Calculated properties

Within PBEsol+U, CuNiRhF$_{6}$ in P4$_{2}$nm is found to have a static dielectric constant of 6.9.
Within r²SCAN, Rb$_{2}$YScSe$_{4}$ in P2/m (+2.4% uniaxial strain along [001]) is found to have a static dielectric constant of 13.3.